intermetallic Pr2Tm3Ru2 (space group C2/c, No. 15) was studied in DFT (r2SCAN) (remark: 4f moments left out), where its total spin moment equals 0.00 μB/formula unit.

Within hybrid DFT (HSE06), Cu2BeS2 (copper beryllium sulfide) (space group Ibam, No. 72) is found to have a total spin moment of 0.00 μB/formula unit.

Within DFT (r2SCAN), Sc3Ag3VSe8 (scandium silver vanadium selenide) (space group R-3m, No. 166) (remark: another spin order may be lower) is found to have a total spin moment of 1.37 μB/formula unit.

Within r2SCAN+rVV10, PtHf2S5 (platinum hafnium sulfide) (space group P1, No. 1) is found to have a total spin moment of 0.00 μB/formula unit.

NaLiCoS2 (sodium lithium cobalt sulfide) (space group Cm, No. 8) was studied in r2SCAN+rVV10, where its total spin moment equals 0.00 μB/formula unit.

NiPdP (nickel palladium phosphide) (space group P-62m, No. 189) was studied in DFT (r2SCAN), where its total spin moment equals 0.00 μB/formula unit.

intermetallic LiCaAg2 (space group Fm-3m, No. 225) was studied in DFT (r2SCAN), where its total spin moment equals 0.00 μB/formula unit.

Sr2FeO2F2 (space group I4/mmm) was studied in BLYP+SOC (remark: another spin order may be lower), where its total spin moment equals 3.20 μB/formula unit.

intermetallic CdMnAu2 (space group Fm-3m, No. 225) was studied in DFT (LDA) (remark: another spin order may be lower), where its total spin moment equals 3.92 μB/formula unit.

Within DFT (r2SCAN), intermetallic BaMnPd2 (space group P4/mmm, No. 123) (remark: another spin order may be lower) is found to have a total spin moment of 4.72 μB/formula unit.

BiInS2Cl2 (space group P2_1/m, No. 11) was studied in optB86b-vdW, where its total spin moment equals 0.00 μB/formula unit.

Within r2SCAN+rVV10, CsInNpBr6 (cesium indium neptunium bromide) (space group P312, No. 149) is found to have a total spin moment of 0.00 μB/formula unit.

Sr6Ge2OS (space group P2_1/c, No. 14) was studied in DFT (r2SCAN), where its total spin moment equals 0.00 μB/formula unit.

Mn5ZnO8 (space group F-43m) was studied in DFT-PBEsol (remark: another spin order may be lower), where its total spin moment equals 3.42 μB/formula unit.

Within PBEsol+SOC, intermetallic MnGa4 (space group Im-3m, No. 229) is found to have a total spin moment of 0.00 μB/formula unit.

Within r2SCAN+rVV10, HgGeSb2 (space group Cmmm, No. 65) is found to have a total spin moment of 0.00 μB/formula unit.

intermetallic HfSn (space group P2_13, No. 198) was studied in DFT (r2SCAN), where its total spin moment equals 0.00 μB/formula unit.

Li4TiTcO6 (space group C2/m) was studied in DFT (r2SCAN), where its total spin moment equals 0.00 μB/formula unit.

Within rev-vdW-DF2, RbCrI3 (space group C2/m) (remark: another spin order may be lower) is found to have a total spin moment of 4.0 μB/formula unit.

CrNb2CN2 (space group I4/mmm, No. 139) was studied in DFT-PBEsol (remark: another spin order may be lower), where its total spin moment equals 1.72 μB/formula unit.

MoSiN2 (space group I-42d, No. 122) was studied in r2SCANh, where its total spin moment equals 0.00 μB/formula unit.

Within r2SCAN+rVV10, Cs2HgZnF6 (cesium mercury zinc fluoride) (space group R-3m, No. 166) is found to have a total spin moment of 0.00 μB/formula unit.

Within r2SCAN+rVV10, K2Ag2Mg3Br10 (space group C2/m) is found to have a total spin moment of 0.00 μB/formula unit.

FeCo6Ni5 (space group Immm) was studied in DFT (r2SCAN), where its total spin moment equals 17.53 μB/formula unit.